DFT results

KHgF (space group P4/nmm) was studied in r²SCAN+rVV10, where its computed least direct gap with spin-orbit coupling equals 1.65 eV. Within r²SCAN+rVV10, CaYAgTe3 (space group Pnma) is found to have a computed least direct gap with spin-orbit coupling of 0.94 eV. Within r²SCAN+rVV10, Bi$_{2}$TlBr$_{7}$ (space group P-1) is found to have a computed least direct gap with spin-orbit coupling of 2.36 eV. Within r²SCAN+rVV10, SnNaCsBr$_{6}$ (space group P312) is found to have a computed least direct gap with spin-orbit coupling of 2.42 eV. Within r²SCAN+rVV10, Pb2Bi2Se2S3 (space group P-3m1) is found to have a computed least direct gap with spin-orbit coupling of 0.13 eV. Within r²SCAN+rVV10, ScCuTe$_{2}$ (space group P3m1) is found to have a computed least direct gap with spin-orbit coupling of 0.68 eV.